crystal & space group & system & method & remark & result \\
\hline
stannite Ag2CdGeSe4 & - & Cd vacancy defect (VCd), under the most favorable growth conditions for the defect & r2SCAN+rVV10 with HSE06 band edges & - & formation energy with Fermi level in mid gap 1.04 eV \\
NaCd2PuO6 & R3, #146 & - & r2SCAN+U & - & field gradient Vzz (Na) 0.29 ×10²¹ V/m²; field gradient's asymmetry (Na) 0.00; quadrupole coupling size (Na) 0.726 MHz; highest NQR line (Na) 0.363 MHz \\
InGaN2(010) (Pmc21) [wurtzite (10-10)]/ZnSnF6(01-12) (R-3) heterostructure & - & - & r2SCAN+rVV10 with HSE06 band edges & - & valence offset (film less substrate) 3.25 eV; conduction offset (film less substrate) -1.49 eV \\
Sm2Ti2O5S2 & I4/mmm, #139 & N substituting for S (NS) & HSE06 & further charges may be stable; 4f levels left out & transition level above valence band (0/-1) 0.21 eV; transition level below conduction band (0/-1) 1.76 eV \\
Li4SrP2 & R-3m & Sr on Li's site, site 6c at 0 0 0.43 & HSE06 & - & transition level above valence band (+1/0) 1.62 eV; transition level below conduction band (+1/0) 0.03 eV \\
Ag5BiSe4 & Immm, #71 & - & r²SCAN & - & elastic constant (C44) 8.2 GPa; elastic constant (C55) 6.4 GPa; elastic constant (C66) 13.2 GPa \\
CaSn4 & Imma & - & r²SCAN & - & states at the Fermi level 0.43 per eV per atom \\
BaLa2S4 & I-42d & - & r2SCAN+rVV10 & - & gap slope with pressure -15.7 meV/GPa; calculated gap slope with log volume 1.04 eV; calculated least direct gap slope with log volume 0.71 eV; hydrostatic bulk modulus 66.3 GPa \\
Zr4In2N & I41/amd, #141 & - & LDA & doubtful: it includes the strain energy of another functional's geometry & energy of formation -0.91 eV per atom \\
BaScMg4 & F-43m, #216 & - & r²SCAN & - & volume 28.0 Å³ per atom \\
MnAu5 & Cmmm, #65 & - & r²SCAN & - & elastic constant (C44) 35.9 GPa; elastic constant (C55) 32.2 GPa; elastic constant (C66) 25.1 GPa \\
ordered Mg0.5Zn0.5Ag & Fm-3m, #225 & - & r²SCAN & - & colour CIELAB (L*) 79; colour CIELAB (a*) 31; colour CIELAB (b*) 0.00; colour CIELAB (C*) 31 \\